First-principles data

Formula & Space group & Case & Theory & Remark & Result \\
\hline
non-crystalline germanium-tellurium-selenium-sulfur (49 at.% Ge, 17 at.% Te, 29 at.% Se and 5 at.% S) & - & - & r²SCAN with HSE06's shift & a learned potential made the glass & refractive index at 1550 nm 4.082 \\
Na₃FeSe₃ & P2₁/c & - & r²SCAN & - & electron density of states mass 16 m_e; effective density of conduction states at 300 K 1.7e+21 per cm³; distance to the next conduction band of its spin 0.00 eV; hole mass 2.7 m_e; hole density of states mass 2.5 m_e; effective density of valence states at 300 K 1e+20 per cm³ \\
Li₂BaAsP & I4mm & - & DFT-LDA & - & volume 19.8 Å³ per atom \\
TlCuZrTeS₂ & Cmcm & - & r²SCAN+rVV10 & - & electrons per atom (filled shells, Te 5s) 1.7; band centre from the Fermi level (filled shells, Te 5s) -11.92 eV; electrons per atom (filled shells, Te 5p) 4.5; band centre from the Fermi level (filled shells, Te 5p) -3.35 eV; electrons per atom (filled shells, S 3p) 4.7; band centre from the Fermi level (filled shells, S 3p) -4.06 eV \\
Ba₂Te₂SeS & P1 & ε_biax = -2.4% in the (001) plane & PET-OMat-S (machine-learned potential) & without LO-TO splitting & highest zone-center phonon frequency 283 cm⁻¹ \\
non-crystalline Si₂₅P₅.₃B₂.₆O₆₇.₁ & - & - & r²SCAN & a learned potential made the glass & static dielectric constant 3.911 \\
monoclinic HfO₂ & P2₁/c & scandium-tantalum pair (Sc(Hf)–Ta(Hf)) & PBE0 & - & transition level above valence band (+1/0) 0.75 eV; transition level above valence band (0/-1) 5.18 eV; transition level above valence band (-1/-2) 5.79 eV \\
Li₂AlGaI₈ & C2 & under uniaxial strain of -0.75% in the [001] direction & r²SCAN & - & lowest optical phonon at the zone centre (negative if imaginary) 23.81 cm⁻¹; mean electronic relative permittivity 3.350; long-wavelength refractive index (mean over directions) 1.830 \\
Cr₂Pd₆Au & Fmmm & - & r²SCAN + SOC & - & magnetic anisotropy constant 1.03 MJ/m³; magnetic anisotropy energy 0.44 meV per magnetic atom \\
Sn₂Ge₃C & P3m1 & ε_biax = -1.2% in the (101̄0) plane & GGA-PBEsol & - & volume 21.9 Å³ per atom \\
RbYGeSe₃ & P2₁/m & - & r²SCAN+rVV10 & - & mean electron effective mass 0.42 electron masses \\
SrAu₂SnSe₄ & I222 & - & HSE06 + SOC & - & undoped conductivity over relaxation time (600 K) 1.4e-05 ×10¹⁸ per Ω m s; undoped conductivity over relaxation time (900 K) 0.0017 ×10¹⁸ per Ω m s \\
Mg₅Al₇O₁₆ & P2/m & - & r²SCAN & - & mean phonon frequency (Mg) 352 cm-1; mean phonon frequency (Al) 396 cm-1; mean phonon frequency (O) 491 cm-1 \\
Zr4O & R-3 & - & r²SCAN & - & shear modulus 60.4 GPa; Young's modulus 156 GPa; Poisson ratio 0.30; density 6.61 g/cm³; hydrostatic bulk modulus 127 GPa; universal anisotropy index 0.17 \\
Ru₃CuAl₂ & P4/mmm & - & GGA-PBEsol & - & lowest optical phonon at the zone centre (negative if imaginary) 131.5 cm⁻¹ \\
Na₂UF₈ & I4/mmm & - & r²SCAN & has imaginary modes & highest phonon frequency 576 cm-1 \\